Simulation summary

Q: What does r²SCAN give for BaAuIn6 (P4/mmm)?
A: The absorption of a small sphere in water (400 to 700 nm) is 12 μm²/μm³ and the absorption of a small sphere in water (700 to 1350 nm) is 4.9 μm²/μm³.

Q: What does r²SCAN give for RhZr2B6 (Pbam, orthorhombic)?
A: The absorption of a small sphere in water (400 to 700 nm) is 13 μm²/μm³ and the absorption of a small sphere in water (700 to 1350 nm) is 5.8 μm²/μm³.

Q: What does r²SCAN give for IrRu5V4 (C2/m, monoclinic)?
A: The absorption of a small sphere in water (400 to 700 nm) is 5.6 μm²/μm³ and the absorption of a small sphere in water (700 to 1350 nm) is 2.1 μm²/μm³.

Q: What does r²SCAN give for Zn3PtRh2 (P4/mmm, tetragonal)?
A: The absorption of a small sphere in water (400 to 700 nm) is 19 μm²/μm³ and the absorption of a small sphere in water (700 to 1350 nm) is 6.5 μm²/μm³.

Q: What does r²SCAN give for BaPd2Ga2Al (Cmcm)?
A: The absorption of a small sphere in water (400 to 700 nm) is 20 μm²/μm³ and the absorption of a small sphere in water (700 to 1350 nm) is 6.2 μm²/μm³.

Q: What does r²SCAN give for RuVZr (Imma, orthorhombic)?
A: The absorption of a small sphere in water (400 to 700 nm) is 9.5 μm²/μm³ and the absorption of a small sphere in water (700 to 1350 nm) is 3.1 μm²/μm³.

Q: What does r²SCAN give for Ir6LaSi4 (P-6m2, hexagonal)?
A: The absorption of a small sphere in water (400 to 700 nm) is 10 μm²/μm³ and the absorption of a small sphere in water (700 to 1350 nm) is 4.8 μm²/μm³.

Task: estimate the r²SCAN result for LiRhIn2 (Fm-3m).
Answer: absorption of a small sphere in water (400 to 700 nm) 21 μm²/μm³ and absorption of a small sphere in water (700 to 1350 nm) 8.3 μm²/μm³

Task: estimate the r²SCAN result for Sn2Hf6B (P-62m, hexagonal).
Answer: absorption of a small sphere in water (400 to 700 nm) 16 μm²/μm³ and absorption of a small sphere in water (700 to 1350 nm) 4.2 μm²/μm³

Q: What does r²SCAN give for InAgIrLa2 (P2_1/m, monoclinic)?
A: The absorption of a small sphere in water (400 to 700 nm) is 17 μm²/μm³ and the absorption of a small sphere in water (700 to 1350 nm) is 5.8 μm²/μm³.

Task: estimate the r²SCAN result for In5Pd6Zr (Immm, orthorhombic).
Answer: absorption of a small sphere in water (400 to 700 nm) 20 μm²/μm³ and absorption of a small sphere in water (700 to 1350 nm) 5.0 μm²/μm³

Task: estimate the r²SCAN result for BaCu9Ge4 (I4/mcm).
Answer: absorption of a small sphere in water (400 to 700 nm) 16 μm²/μm³ and absorption of a small sphere in water (700 to 1350 nm) 3.8 μm²/μm³

Q: What does r²SCAN give for In3RhNi2Mg3 (P-62m, hexagonal)?
A: The absorption of a small sphere in water (400 to 700 nm) is 15 μm²/μm³ and the absorption of a small sphere in water (700 to 1350 nm) is 5.2 μm²/μm³.

Q: What does r²SCAN give for Zr4BiN2S (P-6m2, hexagonal)?
A: The absorption of a small sphere in water (400 to 700 nm) is 17 μm²/μm³ and the absorption of a small sphere in water (700 to 1350 nm) is 4.4 μm²/μm³.

Q: What does r²SCAN give for Al3Nb3Ti2 (Pmmm, orthorhombic)?
A: The absorption of a small sphere in water (400 to 700 nm) is 13 μm²/μm³ and the absorption of a small sphere in water (700 to 1350 nm) is 4.0 μm²/μm³.

Q: What does r²SCAN give for Cu3Mg2Ge (P6_3/mmc, hexagonal)?
A: The absorption of a small sphere in water (400 to 700 nm) is 13 μm²/μm³ and the absorption of a small sphere in water (700 to 1350 nm) is 4.2 μm²/μm³.